Simulation summary

V4Fe3Si (space group Fmm2) by DFT-r2SCAN => formation energy 0.1 eV per atom
CeCoZn2 (space group Cmcm, #63) by DFT-r2SCAN => formation energy -0.2 eV per atom
monoclinic CrCl3 by LAK => formation energy -1.7 eV per atom; vs measured: formation enthalpy -570.3 kJ/mol (monoclinic, 298 K)
Cs3In2I7 (space group I4/mmm) by r²SCAN+rVV10 => formation energy -1.2 eV per atom
Mg2RhAl (space group P63/mmc) by DFT-r2SCAN => formation energy -0.5 eV per atom
TlVSbCl6 (space group P312, #149) by r²SCAN+U+rVV10 => formation energy -1.2 eV per atom
distorted-rutile NbO2 (space group I41/a, #88) by MACE-MPA-0 (a learned potential that was trained on PBE), at its own relaxed structure and not DFT's => formation energy -2.4 eV per atom; vs measured: formation enthalpy -795.7 kJ/mol (298 K)
Po3SeS5 (space group P1, #1) by HSE06+D3(BJ) => formation energy -0.1 eV per atom
LaICl2 (space group P21/m, #11) by r²SCAN+rVV10 => formation energy -2.5 eV per atom
In4Hf2SnO12 (space group P1, #1) by SCAN (remark: doubtful: it includes the strain energy of another functional's geometry) => formation energy -2.5 eV per atom
C20H20N4O18Tb2 (space group P-1, #2) by r²SCAN+rVV10 => formation energy -0.9 eV per atom
double perovskite Ba2MnMoO6 (space group Fm-3m, #225) by r²SCAN+U => formation energy -2.7 eV per atom
Nb3WTi2C6 (space group P-3m1) by MS1 (remark: doubtful: it includes the strain energy of another functional's geometry) => formation energy -0.5 eV per atom
InB3Sb4 (space group P-4m2) by DFT-HSE06 (remark: doubtful: it includes the strain energy of another functional's geometry) => formation energy 0.4 eV per atom
K2SiAsP (space group Ima2, #46) by PBEsol+D3 (remark: doubtful: it includes the strain energy of another functional's geometry) => formation energy -0.5 eV per atom
Ra2LaPO6 (space group Fm-3m, #225) by DFT-PBEsol => formation energy -2.8 eV per atom
Sr2LaAgTe4 (space group P2/m, #10) by r²SCAN+rVV10 => formation energy -1.5 eV per atom
Ga7P6Sb (space group R3m, #160) by DFT-PBEsol => formation energy -0.3 eV per atom
KBH4 (space group P42/nmc) by RPBE => formation energy -0.4 eV per atom; vs measured: KBH4 (Fm-3m): formation enthalpy -227.4 kJ/mol (298 K)
Ba4Ge3O10 (space group I4/mmm) by DFT-r2SCAN => formation energy -2.5 eV per atom
SrNiPtGa2 (space group P4/nmm, #129) by DFT-r2SCAN => formation energy -0.7 eV per atom
SrMgSi (space group Pnma, #62) by DFT-r2SCAN => formation energy -0.5 eV per atom
RuCo4Si5 (space group Cmmm, #65) by vdW-DF2 (remark: doubtful: it includes the strain energy of another functional's geometry) => formation energy 0.0 eV per atom
ZnNi2GeO5 (space group C2) by r²SCAN+U => formation energy -1.6 eV per atom